Simulation summary

r2SCAN+U run on Ca2CoTeO6 in P21/c (remark: without scattering by spins) finished: r2SCAN+U phonon thermal conductivity in the a direction at 300 K from Boltzmann transport theory = 4.95 W/(m K), b-axis κ_L at 300 K from the phonon BTE with r2SCAN+U = 4.81 W/(m K), phonon thermal conductivity in the c direction at 300 K from the BTE with r2SCAN+U force constants = 5.13 W/(m K), largest principal value of the r2SCAN+U BTE lattice thermal conductivity tensor at 300 K = 5.64 W/(m K), average lattice thermal conductivity of the isotopically pure crystal at 300 K (BTE, r2SCAN+U) = 5.13 W/(m K)